DFT results

* β-tin selenide: r²SCAN+rVV10 unit cell volume (Z = 4) 211.5 Å³
* L12 Ag3In: OFR2 unit cell volume (Z = 1) 71.45 Å³
* Na2TaNbO6 in Amm2: PBE unit cell volume 342.4 Å³, number of formula units Z 2
* Ta2Re in I4/mmm, No. 139: MS-PBEl unit cell volume 99.12 Å³, number of atoms in the cell 6
* Cu6P2S in I4/mmm: r²SCAN unit cell volume (18 atoms) 247.5 Å³
* LiHS in Pmc21: PBE unit cell volume 191.4 Å³, number of atoms in the cell 12, volume per atom 15.95 Å³
* SrCuSb in P63/mmc, No. 194: HSE06 unit cell volume 158.1 Å³, number of atoms in the cell 6, volume per atom 26.35 Å³
* Mg5Al2Sb6 in Pbam, No. 55: r²SCAN+rVV10 unit cell volume 666.1 Å³, number of formula units Z 2
* B2 RuNb in Pm-3m: SevenNet-l3i5 (machine-learned potential) unit cell volume 32.36 Å³, number of atoms in the cell 2, volume per atom 16.18 Å³
* GeTe3 in P4/mmm: PBEsol unit cell volume 115.6 Å³, number of atoms in the cell 4
* LiBi2NbO6 in R3, No. 146: BEEF-vdW unit cell volume (hexagonal axes) 428.2 Å³, number of formula units Z 3
* TiVN2 in P2/c, No. 13: r²SCAN unit cell volume 147.8 Å³, number of atoms in the cell 16, volume per atom 9.240 Å³
* Cs4CdIn2Cl12 in R-3m: PBEsol unit cell volume (hexagonal axes, Z = 3) 1658 Å³
* NiAs-type molybdenum mononitride: PW91 unit cell volume 40.36 Å³, number of formula units Z 2
* CsNaAgF6 in C2, No. 5: r²SCAN unit cell volume 363.2 Å³, number of atoms in the cell 18, volume per atom 20.18 Å³
* Ag2CdBr4 in Fmm2: r²SCAN unit cell volume (28 atoms) 895.8 Å³, volume per atom 31.99 Å³
* NdPt3Cd2In3 in Amm2, No. 38: r²SCAN unit cell volume (Z = 2) 380.2 Å³
* NbHS2 in R3m, No. 160: r²SCAN+rVV10 unit cell volume (hexagonal axes) 181.7 Å³, number of atoms in the cell 12, volume per atom 15.14 Å³
* TaW in Cmmm: PBE unit cell volume (4 atoms) 68.09 Å³
* Sr2MnCu2N in Cmmm, No. 65: r²SCAN unit cell volume 238.6 Å³, number of atoms in the cell 12
* IrBi2 in P21/c: SevenNet-l3i5 (machine-learned potential) unit cell volume 308.4 Å³, number of formula units Z 4
* LaPdNi4 in Cmmm, No. 65: r²SCAN unit cell volume (12 atoms) 178.6 Å³
* HfTaN2 in P-6m2, No. 187: WC unit cell volume (4 atoms) 43.82 Å³
* PbYO2 in R-3m, No. 166: r²SCAN unit cell volume (hexagonal axes) 219.5 Å³, number of formula units Z 3